{"formula": "α-ZnCl2", "xc": "WC", "remark": "doubtful: it relaxed to a cell whose proportions differ from the given one's by over 8%", "cell volume (12 atoms) [Å³]": 271.6}